DFT results

* Al3BC3 (P63/mmc), (10-10) surface: band alignment in G0W0 (on r²SCAN's bands) (remark: the crystal distorts in a learned potential) surface ionisation energy by G0W0 at the most stable face 5.73 eV, surface electron affinity by G0W0 2.65 eV
* monoclinic Ca1 Hf1 O4 Rb2 (P2/c, #13), (10-1)-oriented surface: band alignment in G0W0 (on r²SCAN's bands) surface ionisation energy by G0W0 at the most stable face 5.28 eV, surface electron affinity by G0W0 -0.89 eV